PBEsol gives AgP$_3$O$_8$ (space group C2/m) a ΔE$_f$ of -1.85 eV atom⁻¹.